r2SCAN+rVV10 and r2SCAN predicts that SnP2Se3S3 (space group R3) has a frequency of the strongest Raman-active phonon of 188 1/cm, an area % of the strongest Raman peak of 35, an absolute Raman scattering efficiency of the strongest line of 11000 ×10⁻⁹ per cm per sr, a differential Raman cross section per unit volume summed over all lines of 31000 ×10⁻⁹ per cm per sr and an average electronic dielectric constant of 7.41.

r2SCAN predicts that AlIn3N4 (space group Cm) has a frequency of the strongest Raman-active phonon of 245 1/cm, an area % of the strongest Raman peak of 13, an absolute Raman scattering efficiency of the strongest line of 290 ×10⁻⁹ per cm per sr, a differential Raman cross section per unit volume summed over all lines of 2100 ×10⁻⁹ per cm per sr and an average electronic dielectric constant of 6.76.

r2SCAN+rVV10 and r2SCAN predicts that ZnMg2Te3 (space group Cc) has a frequency of the strongest Raman-active phonon of 59 1/cm, an area % of the strongest Raman peak of 17, an absolute Raman scattering efficiency of the strongest line of 20 ×10⁻⁹ per cm per sr, a differential Raman cross section per unit volume summed over all lines of 120 ×10⁻⁹ per cm per sr and an average electronic dielectric constant of 5.76.

r2SCAN gives LaMg2TaN4 (space group Pmn21) a frequency of the strongest Raman-active phonon of 823 1/cm, an area % of the strongest Raman peak of 14, an absolute Raman scattering efficiency of the strongest line of 140 ×10⁻⁹ per cm per sr, a differential Raman cross section per unit volume summed over all lines of 1000 ×10⁻⁹ per cm per sr and an average electronic dielectric constant of 5.42.

r2SCAN+rVV10 and r2SCAN gives Al2SiTe (space group I-42d) a frequency of the strongest Raman-active phonon of 296 1/cm, an area % of the strongest Raman peak of 30, an absolute Raman scattering efficiency of the strongest line of 710 ×10⁻⁹ per cm per sr, a differential Raman cross section per unit volume summed over all lines of 2400 ×10⁻⁹ per cm per sr and an average electronic dielectric constant of 9.69.

r2SCAN gives AlSiCN (space group P3m1) a frequency of the strongest Raman-active phonon of 703 1/cm, an area % of the strongest Raman peak of 23, an absolute Raman scattering efficiency of the strongest line of 25 ×10⁻⁹ per cm per sr, a differential Raman cross section per unit volume summed over all lines of 110 ×10⁻⁹ per cm per sr and an average electronic dielectric constant of 5.36.

r2SCAN+rVV10 and r2SCAN predicts that RbNdTe4 (space group P4/nbm) has a frequency of the strongest Raman-active phonon of 170 1/cm, an area % of the strongest Raman peak of 65, an absolute Raman scattering efficiency of the strongest line of 43000 ×10⁻⁹ per cm per sr, a differential Raman cross section per unit volume summed over all lines of 67000 ×10⁻⁹ per cm per sr and an average electronic dielectric constant of 8.55.

r2SCAN gives ZnSrO2 (space group P3121) a frequency of the strongest Raman-active phonon of 140 1/cm, an area % of the strongest Raman peak of 30, an absolute Raman scattering efficiency of the strongest line of 48 ×10⁻⁹ per cm per sr, a differential Raman cross section per unit volume summed over all lines of 160 ×10⁻⁹ per cm per sr and an average electronic dielectric constant of 3.64.

r2SCAN gives Zn2CuCa2P3 (space group P63/mmc) a frequency of the strongest Raman-active phonon of 77 1/cm, an area % of the strongest Raman peak of 34, an absolute Raman scattering efficiency of the strongest line of 1200 ×10⁻⁹ per cm per sr, a differential Raman cross section per unit volume summed over all lines of 3500 ×10⁻⁹ per cm per sr and an average electronic dielectric constant of 10.30.

r2SCAN predicts that BaNb2O6 (space group Pbam) has a frequency of the strongest Raman-active phonon of 714 1/cm, an area % of the strongest Raman peak of 24, an absolute Raman scattering efficiency of the strongest line of 730 ×10⁻⁹ per cm per sr, a differential Raman cross section per unit volume summed over all lines of 3000 ×10⁻⁹ per cm per sr and an average electronic dielectric constant of 4.86.

r2SCAN predicts that Ca3Ti2O7 (space group Cmc21) has a frequency of the strongest Raman-active phonon of 125 1/cm, an area % of the strongest Raman peak of 21, an absolute Raman scattering efficiency of the strongest line of 440 ×10⁻⁹ per cm per sr, a differential Raman cross section per unit volume summed over all lines of 2100 ×10⁻⁹ per cm per sr and an average electronic dielectric constant of 4.88.

r2SCAN+rVV10 and r2SCAN predicts that MgSb2S4 (space group C2/m) has a frequency of the strongest Raman-active phonon of 58 1/cm, an area % of the strongest Raman peak of 26, an absolute Raman scattering efficiency of the strongest line of 4500 ×10⁻⁹ per cm per sr, a differential Raman cross section per unit volume summed over all lines of 17000 ×10⁻⁹ per cm per sr and an average electronic dielectric constant of 6.54.